{"formula": "ZnSrOSe", "sg": "P63mc", "xc": "r2SCAN meta-GGA", "phonon contribution to the Helmholtz free energy (T = 50 K) [meV atom⁻¹]": 37, "phonon contribution to the Helmholtz free energy (T = 100 K) [meV atom⁻¹]": 33, "phonon contribution to the Helmholtz free energy (T = 200 K) [meV atom⁻¹]": 15, "phonon contribution to the Helmholtz free energy (T = 298 K) [meV atom⁻¹]": -14, "phonon contribution to the Helmholtz free energy (T = 600 K) [meV atom⁻¹]": -143, "phonon contribution to the Helmholtz free energy (T = 1000 K) [meV atom⁻¹]": -373}
{"formula": "CdTbRbTe3", "sg": "Cmcm", "xc": "r2SCAN+rVV10", "phonon contribution to the Helmholtz free energy (T = 50 K) [meV atom⁻¹]": 15, "phonon contribution to the Helmholtz free energy (T = 100 K) [meV atom⁻¹]": 6, "phonon contribution to the Helmholtz free energy (T = 200 K) [meV atom⁻¹]": -27, "phonon contribution to the Helmholtz free energy (T = 298 K) [meV atom⁻¹]": -71, "phonon contribution to the Helmholtz free energy (T = 600 K) [meV atom⁻¹]": -253, "phonon contribution to the Helmholtz free energy (T = 1000 K) [meV atom⁻¹]": -555}
{"formula": "CuAl2-type iron digermanide", "xc": "r2SCAN meta-GGA", "phonon contribution to the Helmholtz free energy (T = 50 K) [meV atom⁻¹]": 32, "phonon contribution to the Helmholtz free energy (T = 100 K) [meV atom⁻¹]": 29, "phonon contribution to the Helmholtz free energy (T = 200 K) [meV atom⁻¹]": 12, "phonon contribution to the Helmholtz free energy (T = 298 K) [meV atom⁻¹]": -15, "phonon contribution to the Helmholtz free energy (T = 600 K) [meV atom⁻¹]": -143, "phonon contribution to the Helmholtz free energy (T = 1000 K) [meV atom⁻¹]": -371}
{"formula": "PtMnNi2O8", "sg": "P2/m", "xc": "r2SCAN+U", "phonon contribution to the Helmholtz free energy (T = 50 K) [meV atom⁻¹]": 72, "phonon contribution to the Helmholtz free energy (T = 100 K) [meV atom⁻¹]": 71, "phonon contribution to the Helmholtz free energy (T = 200 K) [meV atom⁻¹]": 65, "phonon contribution to the Helmholtz free energy (T = 298 K) [meV atom⁻¹]": 51, "phonon contribution to the Helmholtz free energy (T = 600 K) [meV atom⁻¹]": -25, "phonon contribution to the Helmholtz free energy (T = 1000 K) [meV atom⁻¹]": -180}